Cd2Ru(CN)6 [P-31m] (at 300 K) was studied in DFT (r2SCAN), where its phonon frequency below which 50% of the heat is carried for a grain size of 100 nm equals 48 cm^-1 and its phonon frequency below which 90% of the heat is carried for a grain size of 100 nm equals 152 cm^-1.
Ga2CrMoO6 [C2/c] (at 600 K) was studied in r2SCAN+U, where its phonon frequency below which 50% of the heat is carried for a grain size of 100 nm equals 90 cm^-1 and its phonon frequency below which 90% of the heat is carried for a grain size of 100 nm equals 230 cm^-1.
Within DFT (r2SCAN), SnCuY$_3$S$_7$ [P6$_3$] (at a temperature of 600 K) is found to have a phonon frequency below which 50% of the heat is carried for a grain size of 100 nm of 40 cm^-1 and a phonon frequency below which 90% of the heat is carried for a grain size of 100 nm of 126 cm^-1.
AlScSr$_2$O$_5$ [Cmc2$_1$] (at a temperature of 600 K) was studied in DFT (r2SCAN), where its phonon frequency below which 50% of the heat is carried for a grain size of 100 nm equals 99 cm^-1 and its phonon frequency below which 90% of the heat is carried for a grain size of 100 nm equals 433 cm^-1.
Within r2SCAN+rVV10, AuMgRbSe$_2$ [Cmme] (at a temperature of 300 K) is found to have a phonon frequency below which 50% of the heat is carried for a grain size of 100 nm of 52 cm^-1 and a phonon frequency below which 90% of the heat is carried for a grain size of 100 nm of 286 cm^-1.
rutile-type zinc fluoride (at a temperature of 300 K) was studied in DFT (r2SCAN), where its phonon frequency below which 50% of the heat is carried for a grain size of 100 nm equals 100 cm^-1 and its phonon frequency below which 90% of the heat is carried for a grain size of 100 nm equals 226 cm^-1.
K3AsS3 [P213] (at 300 K) was studied in r2SCAN+rVV10, where its phonon frequency below which 50% of the heat is carried for a grain size of 100 nm equals 31 cm^-1 and its phonon frequency below which 90% of the heat is carried for a grain size of 100 nm equals 127 cm^-1.
Ca5In2P6 [Pbam] (at 600 K) was studied in DFT (r2SCAN), where its phonon frequency below which 50% of the heat is carried for a grain size of 100 nm equals 57 cm^-1 and its phonon frequency below which 90% of the heat is carried for a grain size of 100 nm equals 164 cm^-1.
Within DFT (r2SCAN), Sr$_3$Ge$_2$B$_6$O$_{16}$ [P-1] (at a temperature of 600 K) is found to have a phonon frequency below which 50% of the heat is carried for a grain size of 100 nm of 68 cm^-1 and a phonon frequency below which 90% of the heat is carried for a grain size of 100 nm of 298 cm^-1.
Cs2Cr2USe6 [C2/m] (at 300 K) was studied in r2SCAN+rVV10, where its phonon frequency below which 50% of the heat is carried for a grain size of 100 nm equals 39 cm^-1 and its phonon frequency below which 90% of the heat is carried for a grain size of 100 nm equals 114 cm^-1.
Within DFT (r2SCAN), Bi$_2$Ir$_2$NbSc [Pmn2$_1$] (at a temperature of 300 K) is found to have a phonon frequency below which 50% of the heat is carried for a grain size of 100 nm of 59 cm^-1 and a phonon frequency below which 90% of the heat is carried for a grain size of 100 nm of 103 cm^-1.
Within r2SCAN+U, TiCrBiO$_6$ [P4$_2$nm] (at a temperature of 600 K) is found to have a phonon frequency below which 50% of the heat is carried for a grain size of 100 nm of 84 cm^-1 and a phonon frequency below which 90% of the heat is carried for a grain size of 100 nm of 274 cm^-1.